First-principles data

r2SCAN gives orthorhombic BiSbOS₂ (Cmc2₁, orthorhombic) a calculated band gap of 1.15 eV.

PBEsol gives hexagonal Co₂BC (P6̄m2, hexagonal) a calculated band gap of 0.00 eV.

vdW-DF-cx+SOC gives monoclinic HgMnF₆ (C2/m, monoclinic) a calculated band gap of 1.58 eV.

HSEsol predicts that hexagonal TaNiCu (P6̄m2, hexagonal) has a calculated band gap of 0.00 eV.

r2SCAN predicts that cubic ScB₁₂ has a calculated band gap of 0.00 eV. When ScB12 (phase not stated) is measured, the band gap is 0 eV (a metal, no gap).

HSE06 gives RbLiCoO3 (Cmcm) a calculated band gap of 1.89 eV.

MS2 predicts that hexagonal Sc₃PtRh₂Ga₃ (P6̄2m, hexagonal) has a calculated band gap of 0.00 eV.

DSH gives monoclinic AlInS₃ (Cc, monoclinic) a calculated band gap of 4.09 eV.

r2SCAN+D3(BJ)-ATM predicts that NbP2 (C2/m) (+3% biaxial strain in the (001) plane) has a calculated band gap of 0.00 eV.

r2SCAN+rVV10 predicts that tetragonal RbI₂ (I4/mmm, tetragonal) has a calculated band gap of 1.67 eV.

r2SCAN+rVV10 gives monoclinic (O₂)Bi₂F₇ (C2/m, monoclinic) a calculated band gap of 0.00 eV.

HSEsol predicts that Fe5NiGa2 (I4/mmm) (remark: doubtful: the cell isn't fully relaxed) has a calculated band gap of 0.00 eV.

PBEsol gives W3Ti (Pm-3n) a calculated band gap of 0.00 eV.

r2SCAN+U gives orthorhombic KNa₂FeO₃ (Pnma, orthorhombic) a calculated band gap of 3.17 eV.

r2SCAN+rVV10 gives orthorhombic BaYNiSe₃ (Cmcm, orthorhombic) a calculated band gap of 0.00 eV.

HSE06 predicts that triclinic Cu₂Co₃O₈ (P1̄, triclinic) has a calculated band gap of 0.78 eV.

r2SCAN+rVV10 predicts that C12H4Cl8CrN2 (C2/c) has a calculated band gap of 1.53 eV.

HSE06 gives cubic Cs₄PbNp₃O₁₂ (Im3̄m, cubic) a calculated band gap of 3.28 eV.

HSE06 gives orthorhombic AgSbTe₂ (Amm2, orthorhombic) a calculated band gap of 0.00 eV. In experiments on AgSbTe2 (rocksalt, Fm-3m), the band gap is 0.01 eV.

HSE06 predicts that monoclinic Sn₃Zn₃Te₅Se (Cm, monoclinic) has a calculated band gap of 0.54 eV.

HSE06 predicts that orthorhombic Ge₅Te₄S (Imm2, orthorhombic) has a calculated band gap of 0.55 eV.

LDA predicts that a film with its surfaces parallel to the (110) planes of ZrAuGa (~13 Å thick, outermost Ga replaced by Tl) has a calculated band gap of 0.00 eV.

HISS+SOC predicts that rhombohedral Cd₂SSe (R3m, rhombohedral) has a calculated band gap of 0.92 eV.

HSE06 predicts that rhombohedral Cs₆NbF₁₂ (R3̄, rhombohedral) has a calculated band gap of 0.00 eV.